First-principles data

Formula & Symmetry & Case & Method & Result \\
\hline
tetragonal SrScB$_{12}$ & P4/mmm & - & DFT (r2SCAN) & electrons per atom (filled shells, Sc 3d) 1.5; band centre from the Fermi level (filled shells, Sc 3d) -2.77 eV; electrons per atom (filled shells, B 2p) 2.5; band centre from the Fermi level (filled shells, B 2p) -5.40 eV \\
orthorhombic YbMgH$_4$ & Cmc2$_1$ & - & DFT (r2SCAN) & field gradient Vzz (Mg) 0.70 ×10²¹ V/m²; field gradient's asymmetry (Mg) 0.29; quadrupole coupling size (Mg) 3.36 MHz; highest NQR line (Mg) 0.991 MHz \\
Sc2IrNi2Pt & P-1 & - & hybrid DFT (HSE06) & theoretical band gap 0.0 eV \\
cubic NaF(100) deposited on hexagonal LaBr$_3$(10$\bar{1}$0), coincidence cell 2 & - & - & r²SCAN+rVV10 with HSE06 band edges & valence offset (film less substrate) -0.655 eV; conduction offset (film less substrate) 3.78 eV \\
Sc6MnP2 & P-62m & - & DFT (r2SCAN) & interband ε2 (0.5 eV) 23; interband ε2 (0.75 eV) 34; interband ε2 (1 eV) 37; interband ε2 (1.25 eV) 25; interband ε2 (1.5 eV) 22; interband ε2 (2 eV) 13 \\
AgSbSe & Pnma & - & PET-OMAD-S (machine-learned potential) & bulk modulus 44 GPa \\
CaGeO3 wollastonite & P-1 & interstitial H, in the growth that favours it most & r²SCAN with HSE06 band edges & formation energy with Fermi level in mid gap 0.18 eV \\
Ba2ZrS4 & Pnma & - & r²SCAN+rVV10 & theoretical least direct gap 2.71 eV \\